DFT results

We ran PBEsol on the (110) surface of CoPdNi in I4mm (9.2 Å film) and found that its surface energy per unit area is 2.27 J/m².
We ran r²SCAN+rVV10 on a (211) slab of cubic Ta-Tc compound TaTc in No. 221 and found that its surface energy per unit area is 3.78 J/m².
When a (100) slab of monoclinic MgGeO3 in No. 12 (12.4 Å film) is calculated with rigid-ion Morse (force field), the surface energy per unit area is 0.71 J/m².
We ran r²SCAN+rVV10 on the (001) surface of CsPt5GaSb2 in P4/mmm (another cut) and found that its surface energy per unit area is 0.70 J/m².
When a (11-20) slab of trigonal MgGeN2 in No. 156 (16.0 Å film) is calculated with MACE-MPA-0 (machine-learned potential), the surface energy per unit area is 1.19 J/m².
When a (110) slab of cubic ordered Ba0.5Ca0.5 in No. 221 (16.4 Å film) is calculated with PBEsol, the surface energy per unit area is 0.41 J/m².
We ran r2SCAN on a (001) slab of tetragonal barium osmium phosphide (BaOs2P2) in No. 139 (another cut) and found that its surface energy per unit area is 1.02 J/m².
We ran r2SCAN on the (11-20) surface of ZnAl2Rh2O7 in R3m and found that its surface energy per unit area is 1.92 J/m².
When a (010) slab of monoclinic ordered AlP0.5As0.5 in No. 8 (6.0 Å film) is calculated with SevenNet-0 (machine-learned potential), the surface energy per unit area is 0.71 J/m².
We ran r2SCAN on the (11-20) surface of ZrTi3N4 in R-3m (6.1 Å film) (remark: doubtful: it includes the strain energy of another functional's geometry) and found that its surface energy per unit area is 2.84 J/m².
We ran PBE on a (103) slab of tetragonal strontium palladium phosphide (SrPd2P2) in No. 139 and found that its surface energy per unit area is 0.64 J/m².
When the (11-21) surface of Pd2Pt3Ga in P63/mcm is calculated with r2SCAN, the surface energy per unit area is 1.69 J/m².
We ran r²SCAN+rVV10 on the (20-21) surface of OsB2 in P63/mmc and found that its surface energy per unit area is 2.74 J/m².
We ran r²SCAN+rVV10 on a (111) slab of tetragonal hafnium tin antimonide (Hf2SnSb3) in No. 115 and found that its surface energy per unit area is 0.98 J/m².
When the (0001) surface of YCu2InP2 in P-3m1 (another cut) is calculated with r2SCAN, the surface energy per unit area is 0.27 J/m².
We ran r²SCAN+rVV10 on a (001) slab of tetragonal Lu-Ir-Bi compound Lu2Ir2Bi in No. 139 (another cut) and found that its surface energy per unit area is 1.27 J/m².
We ran PBE on a (110) slab of orthorhombic titanium tantalum silicide (TiTaSi4) in No. 22 (8.3 Å film) (remark: doubtful: it includes the strain energy of another functional's geometry) and found that its surface energy per unit area is 2.51 J/m².
We ran r²SCAN+rVV10 on the (001) surface of InPS4 in I-4 and found that its surface energy per unit area is 0.59 J/m².
When a (11-20) slab of hexagonal YTeCl in No. 186 (6.4 Å film) is calculated with r2SCAN, the surface energy per unit area is 0.55 J/m².
When the (010) surface of CoAl in C2/m (7.7 Å film) is calculated with CHGNet 0.3.0 (machine-learned potential), the surface energy per unit area is 1.74 J/m².
We ran PBE on a (001) slab of monoclinic Fe-Ni compound Fe3Ni2 in No. 12 (16.5 Å film) and found that its surface energy per unit area is 2.29 J/m².
When the (11-20) surface of In4AlSb5 in R3m (6.8 Å film) is calculated with PET-OMat-S (machine-learned potential), the surface energy per unit area is 0.38 J/m².
We ran r²SCAN+rVV10 on a (11-20) slab of hexagonal Th-Au-Al compound ThAuAl in No. 189 and found that its surface energy per unit area is 1.52 J/m².
When a (11-20) slab of rhombohedral Ga2NP in No. 160 (7.0 Å film) is calculated with LDA (remark: doubtful: it includes the strain energy of another functional's geometry), the surface energy per unit area is 0.68 J/m².
When a (001) slab of monoclinic CsSbO2 in No. 15 (7.1 Å film) is calculated with LDA (remark: doubtful: it includes the strain energy of another functional's geometry), the surface energy per unit area is 0.39 J/m².
When a (100) slab of tetragonal Sr2O(O2) in No. 123 is calculated with r²SCAN+rVV10 (remark: perhaps lowered by a distortion), the surface energy per unit area is 0.96 J/m².
We ran r2SCAN on a (001) slab of tetragonal Ir-Ga-Sn compound Ir5Ga4Sn in No. 107 (another cut) and found that its surface energy per unit area is 1.51 J/m².
We ran r2SCAN on the (0001) surface of NaLuS2 in R-3m and found that its surface energy per unit area is 0.62 J/m².
We ran PBE on a (100) slab of rock-salt LuN and found that its surface energy per unit area is 1.13 J/m².
We ran LDA on a (010) slab of monoclinic titanium vanadium cobalt silicide (TiVCo2Si2) in No. 11 (3.6 Å film) and found that its surface energy per unit area is 2.80 J/m².
When a (111) slab of cubic Ca-Sc-Au compound CaScAu2 in No. 225 is calculated with r²SCAN+rVV10, the surface energy per unit area is 1.11 J/m².
As measured, TiO2 (rutile, P42/mnm) has a mean surface energy of 2.2 J/m² (calorimetry). We ran PBE on the (10-11) surface of TiO2 in P3121 (7.8 Å film) and found that its surface energy per unit area is 0.32 J/m².